First-principles data

Be2SrN2 in No. 140 by r2SCAN → volume of the unit cell 237.0 Å³, number of formula units Z 4, volume per atom 11.85 Å³
Ca9Si3Sb2 in No. 119 by r2SCAN → conventional cell volume (28 atoms) 948.9 Å³, volume per atom 33.89 Å³
Al4Pt2Co in No. 10 by r2SCAN → volume of the unit cell (14 atoms) 201.5 Å³
BiLa2As in No. 123 by AM05 → unit cell volume 128.3 Å³, number of atoms in the cell 4
CoRu4Ga5 in P4/mmm by r2SCAN → cell volume 131.6 Å³, number of atoms in the cell 10, volume per atom 13.16 Å³
GaIn4BP6 in No. 21 by r2SCAN → cell volume V (Z = 2) 528.6 Å³
Sn2Pr5Te2 in No. 139 by r2SCAN → unit cell volume (36 atoms) 1197 Å³
cotunnite-type lead difluoride by r²SCAN+rVV10 → unit-cell volume (Z = 4) 186.7 Å³, volume per atom 15.56 Å³